Calculated properties

Q: What does LDA give for CuPdLaCa in No. 216?
A: The lowest optical phonon at the zone centre (negative if imaginary) is 63.27 cm⁻¹.

Task: estimate the EAM (force field) result for Au2Cu2Mo in No. 164 (on the lattice of MoPd2Au2).
Answer: lowest optical phonon at the zone centre (negative if imaginary) 30.61 cm⁻¹

Q: What does PET-OMAD-S+D3(BJ) (machine-learned potential) give for CuAlTe2 in Pm (at 0.5 GPa) (remark: doubtful)?
A: The lowest optical phonon at the zone centre (negative if imaginary) is 35.77 cm⁻¹.

Q: What does r2SCAN+D3(BJ)-ATM give for ZrAgRb2OF5 in No. 107 (on the lattice of Rb2NaZrOF5)?
A: The lowest optical phonon at the zone centre (negative if imaginary) is -93.38 cm⁻¹, the mean electronic relative permittivity is 2.615, the long-wavelength refractive index (mean over directions) is 1.617 and the birefringence (extraordinary less ordinary index) is 0.083.

Q: What does r2SCAN+D3(BJ) give for SiSe2F5 in No. 12 (+2.25% shear strain between [100] and [010])?
A: The lowest optical phonon at the zone centre (negative if imaginary) is 48.91 cm⁻¹.

Task: estimate the r2SCAN+D3(BJ) result for NbHf2Te2 in No. 139.
Answer: lowest optical phonon at the zone centre (negative if imaginary) 51.39 cm⁻¹

Q: What does r2SCAN give for Al4NP2As in No. 160 (at 6 GPa)?
A: The lowest optical phonon at the zone centre (negative if imaginary) is 68.96 cm⁻¹.

Task: estimate the r2SCAN result for BiIn2SbSe4 in No. 10 (+1.6% biaxial strain in the (001) plane).
Answer: lowest optical phonon at the zone centre (negative if imaginary) -57.86 cm⁻¹

Task: estimate the PET-OMat-S+D3(BJ) (machine-learned potential) result for Sn2HfS2Se4 in No. 12.
Answer: lowest optical phonon at the zone centre (negative if imaginary) 37.08 cm⁻¹

Q: What does PBEsol give for NbRb2CsSe3Te in No. 8 (+3% uniaxial strain along [010])?
A: The lowest optical phonon at the zone centre (negative if imaginary) is 29.08 cm⁻¹.

Q: What does PBEsol give for InLuSe2 in No. 166?
A: The lowest optical phonon at the zone centre (negative if imaginary) is 48.26 cm⁻¹.

Task: estimate the PBEsol result for NbTiAs in No. 129.
Answer: lowest optical phonon at the zone centre (negative if imaginary) 63.23 cm⁻¹

Q: What does PET-OMAD-S (machine-learned potential) give for NiCo2Si3 in P4/mmm?
A: The lowest optical phonon at the zone centre (negative if imaginary) is 103.1 cm⁻¹.

Q: What does r2SCAN+rVV10 give for MgGeZn2O4 in No. 25?
A: The lowest optical phonon at the zone centre (negative if imaginary) is 84.81 cm⁻¹.

Task: estimate the HSE06 result for Ag5Sr in No. 191.
Answer: lowest optical phonon at the zone centre (negative if imaginary) 48.62 cm⁻¹

Task: estimate the SevenNet-0 (machine-learned potential) result for Ga3AlAs2Sb2 in P3m1.
Answer: lowest optical phonon at the zone centre (negative if imaginary) 35.06 cm⁻¹